Calculated properties

O7Pa2Pu in R-3m, rhombohedral was studied in r²SCAN, where its mean atoms-in-molecules (AIM) basin volume for Pa equals 15.1 Å^3, its mean atoms-in-molecules (AIM) basin volume for Pu equals 15.3 Å^3 and its mean atoms-in-molecules (AIM) basin volume for O equals 12.7 Å^3. IrPtTi in P6_3/mmc, hexagonal was studied in GGA-PBEsol, where its elastic modulus C33 equals 496.8 GPa, its elastic modulus C44 equals 75.51 GPa, its directionally averaged bare plasma frequency equals 4.042 eV, its ω_p (basal plane) equals 3.675 eV, its unscreened plasma frequency along c equals 4.689 eV and its direction-averaged resistivity scaling figure of merit (ρ_0λ) equals 13.05 10⁻¹⁶ Ω m².